Calculated properties

We ran r2SCAN on SrZn2O3 in Immm and found that its modulus of rigidity is 61 GPa and its E-modulus is 158 GPa.
When F on the O site (F_{O}) in rhombohedral TiZrPb₂O₆ in R3m, No. 160 (site 9b at 0.17 0.83 0.29, in the growth that favours it most) is calculated with r2SCAN with HSE06 band edges (remark: further charges may be stable), the ΔE_f(q = +1) with the Fermi energy at the VBM is -2.00 eV and the ΔE_f(q = 0) with the Fermi energy at the VBM is 1.26 eV.
When Si₀.₅₇Ge₀.₂₉Ca₀.₁₄O₁.₈₆ glass is calculated with r2SCAN+rVV10 (remark: a learned potential made the glass), the clamped-ion relative permittivity is 2.47 and the total static dielectric constant is 6.24.
We ran r2SCAN+U on monoclinic MoK₂Cl₂F₄ in C2/m, No. 12 and found that its depth of the other spin channel's band edge below the valence band maximum is 1.30 eV and its energy of the other spin channel's band edge above the conduction band minimum is 1.06 eV.
When monoclinic Tb₂CuS₂O₁₂H₄ in P2₁/c, No. 14 is calculated with r2SCAN, the average frequency weighted by the Tb partial VDOS is 136 cm-1, the average frequency weighted by the Cu partial VDOS is 209 cm-1, the average frequency weighted by the H partial VDOS is 1681 cm-1, the average frequency weighted by the S partial VDOS is 688 cm-1 and the average frequency weighted by the O partial VDOS is 489 cm-1.
When the (113) surface plane of tetragonal InCu₃Te₄ in P-4m2, No. 115 is calculated with r2SCAN+rVV10, the work function φ is 4.98 eV.
We ran r2SCAN on Ba5PtAg in P21/m and found that its calculated band gap is 0.00 eV.
We ran PBEsol on tetragonal Bi₂CuAgO₂Se₂ in P-4m2, No. 115 (remark: without LO-TO splitting) and found that its ω_max(Γ) is 407 cm-1.
We ran r2SCAN on LiBi2PtO6 in P21/c and found that its total spin moment (SOC included) is 0.00 μB per formula unit.
When tetragonal GaNi₁₄Si in P4/mmm, No. 123 is calculated with r2SCAN, the D_calc is 8.95 g cm⁻³, the formation energy ΔE_cp relative to the most competing phases is 31 meV atom⁻¹, the E_coh is 4.69 eV atom⁻¹ and the DOS at the Fermi level is 1.17 per eV per atom.
We ran r2SCAN on La3Pd7Ag2 in R-3m and found that its density of states at the Fermi energy is 0.48 per eV per atom.
We ran r2SCAN with HSE06 band edges on Cl on the O site (Cl_{O}) in scheelite-type NbDyO₄ and found that its ZPL position for hole capture by a center of charge 0 is 3.87 eV, its E_rel (h⁺ capture at q = 0) is 0.86 eV, its average phonon energy for hole capture in charge state 0 is 76 meV, its lower bound on the HR factor for hole capture at charge 0 is 11.3, its classical barrier for nonradiative hole capture in charge state 0 is 2.65 eV and its PL band maximum ħω_max for radiative capture of a VBM hole in charge state 0 is 3.01 eV.